Simulation summary

Q: What does DFT-PBEsol give for YbPd₂Pt (#123) (remark: doubtful: two programs disagree under PBEsol)?
A: The density of states within about 0.4 eV of the Fermi level is 0.808 states/eV per atom.